Calculated properties

r2SCAN gives Er3Ni6Si2 in Im-3m an average Bader charge of Er of 1.41 e, an average Bader charge of Ni of -0.54 e and an average Bader charge of Si of -0.41 e.
r2SCAN+rVV10 predicts that Tl3Pu2O7 in Cmmm has a n(Tl 6s) per atom summed over filled states of 1.7, a normalized first moment of the occupied Tl 6s projected density of states about E_F of -3.81 eV, a n(Tl 6p) per atom summed over filled states of 0.5, a normalized first moment of the occupied Tl 6p projected density of states about E_F of -3.76 eV, a n(Pu 6d) per atom summed over filled states of 1.7 and a normalized first moment of the occupied Pu 6d projected density of states about E_F of -4.84 eV.
r2SCAN predicts that CaZn4 in I4/mmm has an E_form of -0.19 eV atom⁻¹.
r2SCAN+rVV10 gives MgUI6 in P-31m an ab-plane hole mass of 7.7 mₑ.
r2SCAN gives Nb2Si2O8(SO4) in Cc an elastic stiffness C11 of 196 GPa, an elastic stiffness C12 of 92.3 GPa, an elastic stiffness C13 of 61.9 GPa, an elastic stiffness C22 of 189 GPa, an elastic stiffness C23 of 58.6 GPa and an elastic stiffness C33 of 57.4 GPa.
r2SCAN gives Zr3GeO in Cmcm an elastic stiffness C11 of 238 GPa, an elastic stiffness C12 of 125 GPa, an elastic stiffness C13 of 116 GPa, an elastic stiffness C22 of 208 GPa, an elastic stiffness C23 of 103 GPa and an elastic stiffness C33 of 312 GPa.
r2SCAN+rVV10 with HSE06 band edges predicts that the V_{Cd} defect in stannite Cu2CdSnTe4 (remark: further charges may be stable) has a (0/-) charge transition level above the VBM of 0.04 eV, a (0/-) charge transition level below the CBM of 0.67 eV, a (-/2-) charge transition level above the VBM of 0.14 eV and a (-/2-) charge transition level below the CBM of 0.57 eV.
r2SCAN+rVV10 predicts that LiZnPSe4 in I-4 (at 300 K) has a frequency below which phonons contribute 50% of κ_L in 100 nm grains of 39 cm-1 and a frequency below which phonons contribute 90% of κ_L in 100 nm grains of 90 cm-1.
MACE-MPA-0 (machine-learned potential) gives FeMnNi3 in Cmcm (under an applied pressure of 2.5 GPa) (remark: doubtful: it relaxed to a cell whose proportions differ from the given one's by over 8%) a V/N of 11.4 Å^3/atom.
HSE06 gives TaGe2 in P6222 (at 10 GPa) a lowest zone-centre optic mode frequency (negative when imaginary) of 72.76 cm-1.
HSE06 gives Au3VTe4 in P-43m (in the Ag3VTe4 lattice) a theoretical band gap of 1.11 eV.
r2SCAN predicts that Co4Ni4Rh in I4/mmm has a saturation magnetisation μ_0M_s of 1.32 T and an electron spin polarisation at ε_F of -71 %.
r2SCAN gives ScZrPd2Zn2 in P-3m1 a width of the hyperbolic region of 0.00 eV and an average interband ε₂ between 800 and 2500 nm of 44.
r2SCAN gives BaAg3Sn in Imma an interband imaginary permittivity ε″ at 0.5 eV of 27, an interband imaginary permittivity ε″ at 0.75 eV of 34, an interband imaginary permittivity ε″ at 1 eV of 38, an interband imaginary permittivity ε″ at 1.25 eV of 26, an interband imaginary permittivity ε″ at 1.5 eV of 19 and an interband imaginary permittivity ε″ at 2 eV of 12.
r2SCAN predicts that MgTiAuZn in F-43m has an electronic density of states at the Fermi level N(E_F) of 0.52 per eV per atom.
r2SCAN+rVV10 predicts that YTe3 in Cmcm has a ħω_p,max − ħω_p,min of 6.81 eV.
r2SCANh predicts that Ag8Hg3Ge4OsTe8S8 in P1 has a theoretical density of 6.27 g/cc and a formation energy ΔE_cp relative to the most competing phases of 132 meV atom⁻¹.
PBEsol predicts that Al substituting for Li (site 1 of 3) in Li7TaO6 in R3 (1 in 14) (remark: doubtful: two programs disagree under PBEsol) has a largest on-site spin moment of 1.050 μ_B.
r2SCAN+U gives Bi4Ti3O12 in R-3 a net spin moment of 0.00 μ_B/atom.
r2SCAN gives Cd2Zn3S2Se3 in Imm2 (-2.25% uniaxial strain along [010], other dimensions held) an average nearest-neighbour interatomic distance of 2.444 Å, a d_min(S–first shell) of 2.349 Å and a longest S bond length in the first coordination shell of 2.520 Å.
r2SCAN with HSE06 band edges gives Si(001) contacted by MgRh (remark: this method failed its lab check) a φ_Bn of 0.54 eV and a φ_Bp of 0.57 eV.
r2SCAN gives Mg5ZrIr6 in Cmmm a ħω_p (intraband, unscreened) of 6.64 eV, a smallest principal value of unscreened ħω_p of 6.39 eV, a lowest plasmon energy ħω_pl of 18.47 eV, a plasmonic quality factor −ε_1/ε_2 at 633 nm of 0.13, an absorptance averaged over the solar spectrum in the opaque limit of 34 % and a visible transmittance T_vis at a film thickness of 10 nm of 28 %.
r2SCAN-L predicts that In3AsS2 in C2/m has a V/N of 22.7 Å^3/atom.
HSE06 gives the Ti_{Nb} defect in B-Nb2O5 a (3+/2+) charge transition level above the VBM of 1.13 eV, a (3+/2+) charge transition level below the CBM of 2.97 eV, a (2+/-) charge transition level above the VBM of 1.24 eV and a (2+/-) charge transition level below the CBM of 2.86 eV.
PBEsol gives Li3SbSe2Te2 in Cmm2 a bulk modulus B_0 of 7 GPa.
r2SCAN gives Zr3Ir2Sn3 in P-62m a lightness in the CIE L*a*b* color space of 78, a CIELAB a* of 0.00, a CIE b* of 0.00 and a metric chroma C*_ab of 0.00.
r2SCAN predicts that Hf4AlC2Sb in P-6m2 has a ratio of absorption cross-section to particle volume for a small sphere suspended in water at wavelengths of 400 to 700 nm of 19 μm²/μm³ and a ratio of absorption cross-section to particle volume for a small sphere suspended in water at wavelengths of 700 to 1350 nm of 5.4 μm²/μm³.
r2SCAN gives a (11-20)-oriented surface of NaMn(CN)3 in R-3 (outermost layer N (out of CN2), subsurface C, N, CN (out of CN2), C, Na2Mn2, C and CN2) a surface energy of 0.42 J/m2.
r2SCAN predicts that a (114)-oriented surface of LiAl3 in I4/mmm has a surface energy of 0.86 J/m2.
r2SCAN+U gives K2Mn(SeO3)2 in R-3m (at 300 K) a third-order anharmonic force in classically sampled thermal configurations as a percent of the harmonic force of 17, a percentage of the inverse lifetime of heat-carrying phonons due to four-phonon collisions of 36 and a tunnelling contribution as a percentage of thermal conductivity of 25.
r2SCAN+U gives BaMnVF7 in C2/c an effective density of states in the valence band at 300 K of 9.2e+20 per cm³, an energy offset ΔE to the next same-spin valence band of 0.00 eV and an energy separation between the spin-up and spin-down valence-band maxima of 2.77 eV.
r2SCAN+rVV10 gives HfTeSe in C2/m (temperature: 600 K) a median heat-carrier MFP of 28 nm, a median group velocity v_g of the heat carriers of 1.8 km s⁻¹ and a median τ of heat-carrying phonons of 11 ps.